1. NdB2C in Pbam: DFT-r2SCAN unit-cell volume (16 atoms) 188.6 Å³, volume per atom 11.79 Å³
2. Ta3TiCN3 in Pm: DFT-r2SCAN volume of the conventional unit cell 85.72 Å³, number of formula units Z 1
3. bcc Sn in Im-3m: PET-MAD-S 1.6 (machine-learned potential) cell volume (2 atoms) 53.29 Å³
4. NaTl3In2Cl6 in C2/m: r2SCAN+rVV10 unit-cell volume 693.1 Å³, number of atoms in the cell 24
5. TbErSe2Br2 in Pmm2: r2SCAN+rVV10 volume of the conventional unit cell (Z = 1) 181.4 Å³, volume per atom 30.24 Å³
6. rhombohedral HoOF: DFT-r2SCAN unit cell volume (hexagonal axes) 235.4 Å³, number of formula units Z 6
7. ZrMoHfTaC2N2 in C2/m: DFT-r2SCAN cell volume (Z = 4) 364.5 Å³
8. K3MgCdBiO6 in C2: DFT-r2SCAN unit-cell volume 346.9 Å³, number of atoms in the cell 24
9. TbPdSb2 in P4/nmm: DFT-r2SCAN unit cell volume (Z = 2) 188.4 Å³
10. TaNi2Al in Fm-3m: DFT-PBEsol volume of the unit cell 207.5 Å³, number of formula units Z 4
11. CeTiN2 in Pmmn: DFT-r2SCAN cell volume V 104.5 Å³, number of atoms in the cell 8
12. La3PuO4Cl4 in Pmm2: DFT-r2SCAN cell volume 232.1 Å³, number of formula units Z 1
13. Y2O3 in R-3m: PET-MAD-S 1.6 (machine-learned potential) cell volume V (hexagonal axes) 361.6 Å³, number of formula units Z 3, volume per atom 24.11 Å³
14. CdMgS2 in P4/mmm: DFT-r2SCAN cell volume V 76.58 Å³, number of formula units Z 1, volume per atom 19.14 Å³
15. NaTeF5 in Cm: DFT-r2SCAN volume of the conventional unit cell 214.2 Å³, number of atoms in the cell 14
16. RuNi2Cu in P-6m2: DFT-PBE cell volume V 48.23 Å³, number of formula units Z 1, volume per atom 12.06 Å³
17. SnS2 in R-3m: r2SCAN+rVV10 unit-cell volume (hexagonal axes, 27 atoms) 623.4 Å³, volume per atom 23.09 Å³
18. KNa5Bi2 in I41/amd: r2SCAN+rVV10 volume of the conventional unit cell 910.7 Å³, number of formula units Z 4
19. In2Te5(I) in Cc: BEEF-vdW unit cell volume 1093 Å³, number of atoms in the cell 28
20. VWS2Te2 in P3m1: r2SCAN+rVV10 conventional cell volume (6 atoms) 130.0 Å³
21. NaIr2 in Fd-3m: r2SCAN+SOC cell volume V (Z = 8) 405.8 Å³, volume per atom 16.91 Å³
22. SiSe2 in P63/mmc: DFT (LDA) unit cell volume (6 atoms) 116.8 Å³, volume per atom 19.47 Å³
23. ZnTe: PBE+D4 volume of the conventional unit cell (Z = 4) 225.8 Å³
24. YPdSi in P63/mmc: DFT-HSE06 unit cell volume 115.8 Å³, number of formula units Z 2
25. Ag2GeS3 in Cmc21: optB88-vdW unit cell volume 547.4 Å³, number of formula units Z 4, volume per atom 22.81 Å³
26. TlBiS2 in R-3m: HSEsol unit cell volume (hexagonal axes, Z = 3) 314.8 Å³
27. Sr2AuSb in Fm-3m: PET-OMat-S (machine-learned potential) conventional cell volume 498.3 Å³, number of atoms in the cell 16
28. KAlHf2O6 in Amm2: DFT-PBEsol cell volume 354.9 Å³, number of atoms in the cell 20
29. La2MoO6 in I41/acd: r2SCAN+U cell volume (Z = 8) 1081 Å³
30. Zr6ZnSn in Pm-3: DFT-HSE06 unit cell volume (8 atoms) 172.5 Å³
31. PbFCl-type BiOBr: r2SCAN+rVV10 unit cell volume (6 atoms) 125.3 Å³
32. Ag3In in P-3m1: LAK unit-cell volume 83.83 Å³, number of atoms in the cell 4, volume per atom 20.96 Å³